Crystal & Space group & Functional & Result \\
\hline
NbZn$_{2}$ & I4/mmm, #139 & DFT (r2SCAN) & unit cell volume (6 atoms) 91.00 Å³; volume per atom 15.17 Å³ \\
Pb$_{2}$YNbO$_{6}$ & C2/m, #12 & hybrid DFT (HSE06) & unit cell volume 285.6 Å³; number of atoms in the cell 20 \\
L10 FeNi & P4/mmm & DFT (r2SCAN) & unit cell volume 22.26 Å³; number of atoms in the cell 2 \\
UHSI & R3m, #160 & r²SCAN+rVV10 & unit cell volume (hexagonal axes) 278.2 Å³; number of formula units Z 3; volume per atom 23.18 Å³ \\
hcp Ca & P63/mmc & DFT (LDA) & unit cell volume (2 atoms) 76.94 Å³; volume per atom 38.47 Å³ \\
TiNb$_{3}$C$_{3}$ & Pm-3m, #221 & DFT-PBEsol & unit cell volume (Z = 1) 83.86 Å³ \\
TaNi2 & Cmmm & BEEF-vdW & unit cell volume (12 atoms) 160.1 Å³ \\
CaGd$_{2}$BeAl$_{2}$Si$_{2}$O$_{12}$ & I4$_{1}$/acd, #142 & DFT (r2SCAN) & unit cell volume 1680 Å³; number of formula units Z 8 \\
SnGeSeS & Pmc2$_{1}$, #26 & optB86b-vdW & unit cell volume 191.8 Å³; number of formula units Z 2; volume per atom 23.97 Å³ \\
NaNb$_{4}$(PO$_{4}$)$_{6}$ & R-3, #148 & DFT (r2SCAN) & unit cell volume (hexagonal axes, Z = 3) 1474 Å³; volume per atom 14.04 Å³ \\
Ni$_{2}$CuAgSn$_{2}$ & Amm2, #38 & DFT (r2SCAN) & unit cell volume 207.7 Å³; number of atoms in the cell 12 \\
Ho$_{2}$Te$_{3}$ & Fddd, #70 & DFT (r2SCAN) & unit cell volume 2772 Å³; number of atoms in the cell 80 \\
Ge$_{11}$Sn & Cm, #8 & SevenNet-0 (machine-learned potential) & unit cell volume (24 atoms) 595.2 Å³; volume per atom 24.80 Å³ \\
Sr$_{2}$LuS$_{3}$ & P-3m1, #164 & DFT (r2SCAN) & unit cell volume (Z = 1) 145.0 Å³; volume per atom 24.17 Å³ \\
Mg3Cd3S5Se & P3m1 & DFT-PBEsol & unit cell volume 290.5 Å³; number of formula units Z 1 \\
YSb & Immm, #71 & MACE-MPA-0 (machine-learned potential) & unit cell volume 120.3 Å³; number of atoms in the cell 4 \\